{"formula": "WK3Br2Cl6", "sg": "C2/m", "xc": "r²SCAN+U+rVV10", "site moments (W) [μB]": 0.65}
{"formula": "antifluorite K2Te", "case": "substitutional F on the Te site, under the most favorable growth conditions for the defect", "xc": "r²SCAN+rVV10 with HSE06 band edges", "formation energy with Fermi level in mid gap [eV]": 0.87}
{"formula": "GaCaN", "sg": "P4/nmm", "xc": "r²SCAN", "electron phonon coupling lambda": 0.29, "three lowest branches share of lambda [%]": 47, "superconducting temperature [K]": 0.00, "superconducting temperature anisotropic [K]": 0.00, "Sommerfeld coefficient with phonon enhancement [mJ/(K² mol of formula units)]": 1.3, "states of both spins at Fermi level [per eV per atom]": 0.14}
{"formula": "AlGa2PtLa (112) surface", "sg": "Imm2", "case": "top layer Pt, then LaGaAl and, on the other side, top layer Ga, then LaGaAl", "xc": "r²SCAN", "mean surface energy [J/m²]": 1.19, "mean tensile surface stress averaged over directions [N/m]": 1.1}
{"formula": "MoRh2O6", "sg": "P42/mnm", "xc": "r²SCANh", "net moment [μB/atom]": 0.00}
{"formula": "TbTlTe2", "sg": "R-3m", "xc": "r²SCAN+rVV10 shifted to the HSE06 gap", "refractive index at 589 nm (across c)": 3.41, "refractive index at 589 nm (along c)": 3.48}
{"formula": "Pb3La5S", "sg": "P63/mcm", "xc": "r²SCAN", "energy of formation [eV/atom]": -1.22}
{"formula": "RhCeH", "sg": "Cmc21", "xc": "r²SCAN", "nearest neighbours (Rh–H) [Å]": 1.68, "nearest neighbours (Ce–H) [Å]": 2.42}
{"formula": "ScFrS2", "sg": "P63/mmc", "case": "at the lattice parameters of FrScSe2", "xc": "SG4", "lowest optical phonon at the zone centre (negative if imaginary) [cm⁻¹]": 28.37, "mean electronic relative permittivity": 6.053, "long-wavelength refractive index (mean over directions)": 2.460, "birefringence (extraordinary less ordinary index)": -0.171}
{"formula": "Mo3ScK3O12", "sg": "Pca21", "xc": "r²SCAN", "energy above hull [meV/atom]": 1, "cohesive energy [eV/atom]": 5.50, "density [g/cm³]": 3.06}
{"formula": "Ga2Th", "sg": "I41/amd", "case": "CB electrons", "xc": "HSE06 with spin–orbit coupling", "highest power factor over relaxation time (with a coefficient of at least 100 microvolt per K, 300 K) [×10¹⁰ W/(m K² s)]": 69}
{"formula": "Be2SrN2", "sg": "I4/mcm", "case": "N monovacancy", "xc": "r²SCAN with HSE06 band edges", "remark": "further charges may be stable", "emission width at 300 K (electron capture at charge +2) [eV]": 0.61}
{"formula": "yuanjiangite (AuSn)", "lab value": "formation enthalpy -30.45 kJ/mol (Δ, 273 K)", "xc": "HSE", "energy of formation [eV/atom]": -0.14}
{"formula": "Fm-3m MgO(100) on I4/mmm Sr2ZnN2(001)", "xc": "r²SCAN+rVV10", "work of separation [J/m²]": 0.570, "shortest distance across [Å]": 2.26, "interface dipole [eV]": 0.904}
{"formula": "Ga2SrO4", "sg": "P21", "xc": "HSE", "calculated least direct gap [eV]": 4.81}
{"formula": "GaGeI", "sg": "Cmcm", "xc": "HSE", "least vertical distance from the electrons' band to the next, near its edge, in HSE06, up to 5 eV [eV]": 0.00}
{"formula": "rutile GeO2", "case": "pair made of substitutional N on the O site and substitutional Ga on the Ge site", "xc": "HSE", "remark": "Ga_Ge–N_O(+3) has rearranged away from the named sites", "transition level above valence band (+3/-1) [eV]": 1.14, "transition level below conduction band (+3/-1) [eV]": 2.60}
{"formula": "ordered HgTe0.5S0.5", "sg": "I-42d", "xc": "r²SCAN+rVV10", "energy of formation [eV/atom]": -0.17}
{"formula": "HfCuAl", "sg": "Imma", "xc": "r²SCAN", "nearest neighbours (Cu–Al) [Å]": 2.55, "nearest neighbours (Cu–Cu) [Å]": 2.55, "nearest neighbours (Hf–Cu) [Å]": 2.97}
{"formula": "TlYSe2O8", "sg": "C2/m", "xc": "r²SCAN", "mean Bader charge (Tl) [e]": 0.88, "mean Bader charge (Y) [e]": 2.37, "mean Bader charge (Se) [e]": 3.02, "mean Bader charge (O) [e]": -1.16}
{"formula": "CdAsP", "sg": "I212121", "case": "P monovacancy", "xc": "HSE", "transition level above valence band (+1/0) [eV]": 1.13, "transition level below conduction band (+1/0) [eV]": 0.01}
{"formula": "Mn2RaF6", "sg": "P-31m", "xc": "r²SCAN with spin–orbit coupling", "magnetic anisotropy constant [MJ/m³]": -0.13, "magnetic anisotropy energy [meV per magnetic atom]": -0.064, "spin magnetisation [T]": 0.75}
{"formula": "HfZrO4", "sg": "P21/c", "xc": "HSE", "calculated least direct gap [eV]": 5.37}
{"formula": "Cd3Mg2S4Te", "sg": "R3m", "xc": "r²SCAN", "density [g/cm³]": 4.049, "mean distance to the nearest neighbour [Å]": 2.538, "lattice constant a [Å]": 4.204, "lattice constant c [Å]": 51.59, "mean distance from the Cd site to its 4 nearest neighbours [Å]": 2.558}
{"formula": "Pu2BaSe4", "sg": "Cmcm", "xc": "r²SCAN+rVV10 shifted to the HSE06 gap", "calculated onset above band gap [eV]": 0.34, "onset of direct absorption at 10 per μm [eV]": 2.22, "direct absorption at 589 nm [per μm]": 6.5, "efficiency of an ideal solar cell 0.5 μm thick by direct absorption [%]": 21.1}
{"formula": "VO(HPO4)·4H2O", "sg": "P-1", "xc": "r²SCAN+U+rVV10 shifted to the HSE06 gap", "refractive index at long wavelengths": 1.62, "electronic permittivity": 2.62, "refractive index at 589 nm": 1.63, "birefringence at long wavelengths": 0.146, "birefringence at 589 nm": 0.156, "Abbe number": 56}
{"formula": "C5H14N2O7Se2V", "sg": "P21", "xc": "r²SCAN+rVV10", "Curie temperature [K]": 1.6, "mean field temperature [K]": 4.0, "Curie Weiss temperature [K]": 4.0, "magnon bandwidth [meV]": 4.5}
{"formula": "BeZnSi2N4", "sg": "I-4", "case": "Be monovacancy", "xc": "r²SCAN with HSE06 band edges", "transition level above valence band (-1/-2) [eV]": 2.04, "transition level below conduction band (-1/-2) [eV]": 2.75}
{"formula": "K2Fe2S3O12", "sg": "P212121", "xc": "r²SCAN+U", "elastic constant (C11) [GPa]": 94.9, "elastic constant (C12) [GPa]": 27.2, "elastic constant (C13) [GPa]": 31.5, "elastic constant (C22) [GPa]": 97.7, "elastic constant (C23) [GPa]": 37.2, "elastic constant (C33) [GPa]": 70.5}
{"formula": "In3Au3Sr", "sg": "Pmmn", "xc": "r²SCAN", "shear modulus [GPa]": 22.5, "Young's modulus [GPa]": 61.0, "Poisson ratio": 0.36, "density [g/cm³]": 10.3, "hydrostatic bulk modulus [GPa]": 71.8, "universal anisotropy index": 0.55}
{"formula": "C11H15FN2O5", "sg": "C2", "xc": "r²SCAN+rVV10", "mean Bader charge (C) [e]": 0.67, "mean Bader charge (H) [e]": 0.12, "mean Bader charge (O) [e]": -1.17, "mean Bader charge (N) [e]": -1.30, "mean Bader charge (F) [e]": -0.68}
{"formula": "AsOF3", "sg": "P1", "xc": "r²SCAN+rVV10 shifted to the HSE06 gap", "onset of direct absorption at 1 per μm [eV]": 6.08, "calculated onset above band gap [eV]": 0.18, "onset of direct absorption at 10 per μm [eV]": 6.87, "direct absorption at 589 nm [per μm]": 0.00, "efficiency of an ideal solar cell 0.5 μm thick by direct absorption [%]": 0.0}